Calculated properties

When Ba2SrAl3Si3H3 (R3) is calculated with optB88-vdW (remark: doubtful: it includes the strain energy of another functional's geometry), the mixing energy relative to SrAlSiH and BaAlSiH in the P3m1 structure is 3.858 meV/atom.
We ran hybrid DFT (HSE06) on KNbWO6 (Ima2) and found that its computed energy band gap is 4.67 eV.